r²SCAN with spin–orbit coupling gives n-type carriers in ZnCu2GeSe2S2 [No. 31] (remark: The undoped crystal's own electrons and holes change the coefficient by 10 μV/K or more up to 10¹⁸ per cm³ at 900 K, and the second set's often at heavier doping and lower temperature too. Those values hang on the gap, and on giving electrons and holes the same relaxation time. r2SCAN usually makes a gap too narrow. HSE06 gives these bands a gap of 1.45 eV) a highest power factor over relaxation time (300 K) of 6.0 ×10¹⁰ W/(m K² s), a highest power factor over relaxation time (600 K) of 17 ×10¹⁰ W/(m K² s) and a highest power factor over relaxation time (900 K) of 29 ×10¹⁰ W/(m K² s).
AM05 predicts that ordered Hf0.5Zr0.5O2 [No. 115] (+2.4% biaxial strain in the (001) plane) (remark: doubtful) has a hole mass (harmonic mean over directions) of 1.368 m_e.
r²SCAN with HSE06's shift gives glassy 20.4Ga2O3·20.4In2O3·39.4SnO2·19.7HfO2 (remark: a learned potential made the glass) a refractive index at 633 nm of 2.023.
HSE06, as a correction to r²SCAN+rVV10 predicts that the (11-20) surface plane of sodium lithium magnesium telluride (NaLi5MgTe4) [No. 160] has a surface ionisation energy by HSE06 of 4.76 eV and a surface electron affinity by HSE06 of 2.75 eV.
r²SCAN+U+rVV10 predicts that rubidium nickel chloride (Rb2NiCl6) [No. 225] has a highest phonon frequency of 368 cm-1, a highest longitudinal phonon frequency at gamma of 368 cm-1, a mean phonon frequency of 164 cm-1, a Debye temperature of the mean phonon frequency of 315 K, a widest phonon gap of 44 cm-1 and a zero point energy of 30.5 meV/atom.
r²SCAN+rVV10 gives potassium gadolinium mercury selenide (KGdHgSe3) [No. 63] an energy above hull of 32 meV/atom, a cohesive energy of 3.74 eV/atom, a density of 6.19 g/cm³ and a formation energy with spin-orbit coupling of -1.410 eV/atom.
r²SCAN+rVV10 gives Tl2GeAs2S6 [P-3] a hole mass (in the ab plane) of 0.91 m_e and a hole mass (along c) of 2.1 m_e.
r²SCAN+U+rVV10 predicts that C4H8MnN2O6 [No. 15] has a mean on site force constant (N) of 887 N/m, a mean on site force constant (H) of 234 N/m, a mean on site force constant (Mn) of 147 N/m, a mean on site force constant (C) of 936 N/m and a mean on site force constant (O) of 417 N/m.
r2SCAN gives Zr6C2O [No. 136] a density of 6.477 g/cm³, a mean distance to the nearest neighbour of 2.289 Å, a lattice constant a of 5.468 Å, a lattice constant c of 10.07 Å and a mean distance from the Zr site to its 3 nearest neighbours of 2.299 Å.
r2SCAN gives tantalum vanadium silicide (TaVSi4) [No. 3] a states at Fermi level with spin-orbit coupling of 0.41 per eV per atom and a cohesive energy with spin-orbit coupling of 5.56 eV/atom.
r²SCAN with HSE06 band edges predicts that tantalum-site cobalt in M-type TaHoO4 has an emission width at 300 K (electron capture at charge -1) of 0.62 eV.
PBEsol predicts that copper zirconium sulfide (Cu2ZrS3) [No. 12] has a bulk modulus of 61 GPa.
B3LYP gives barium hafnium oxide (Ba2HfO4) [No. 139] an electronic permittivity of 3.82, a lowest optical vibration at Γ of 81 cm⁻¹ and a highest vibration at Γ, with the longitudinal shift of 622 cm⁻¹.
r2SCAN predicts that YCoGa [Pnma] has an elastic constant (C11) of 143 GPa, an elastic constant (C12) of 36.8 GPa, an elastic constant (C13) of 50.9 GPa, an elastic constant (C22) of 175 GPa, an elastic constant (C23) of 62.5 GPa and an elastic constant (C33) of 111 GPa.
OFR2 predicts that GeNb3C3Sn [No. 38] has a density of states within about 0.2 eV of the Fermi level of 0.381 states/eV per atom.
HSE06 predicts that In2GeTe [No. 122] has a computed smallest direct gap of 0.378 eV.
PBEsol predicts that intermetallic Hf2Cu3Ga [No. 166] has a net moment of 0.24 μB per atom.
r2SCAN gives Pr2Fe17N3 [R-3m] a net moment without 4f moments of 44.92 μB per formula unit, a magnetisation without 4f moments of 1.84 T and a spin polarisation at Fermi level percent without 4f moments of -1.
DD-RSH-CAM predicts that the selenium vacancy in AlCuSeS [No. 24] has a transition level above valence band (+2/0) of 0.97 eV, a transition level below conduction band (+2/0) of 2.38 eV, a transition level above valence band (0/-1) of 2.27 eV, a transition level below conduction band (0/-1) of 1.08 eV, a transition level above valence band (-1/-2) of 2.87 eV and a transition level below conduction band (-1/-2) of 0.48 eV.
r²SCAN+rVV10 predicts that As2O3 [No. 4] has a mean on site force constant (As) of 377 N/m and a mean on site force constant (O) of 235 N/m.
r²SCAN+rVV10 predicts that rubidium plutonium tin selenide (Rb2PuSnSe4) [No. 10] has a volume of 31.2 Å³ per atom.
r²SCAN+rVV10 predicts that tetragonal InGaP2(112) [zincblende (110)]/cubic InSb(110) has a work of separation of 0.71 J/m², a shortest distance across of 2.56 Å and an interface dipole of 0.28 eV.
r²SCAN+U predicts that AgFeO4 [P-1] has a field gradient Vzz (Ag) of 8.17 ×10²¹ V/m², a field gradient Vzz (Fe) of 5.77 ×10²¹ V/m² and a field gradient's asymmetry (Fe) of 0.47.
r²SCAN+D3(BJ) predicts that C4H5N3O2 [No. 1] (at 8 GPa) has a hole mass (harmonic mean over directions) of 1.368 m_e.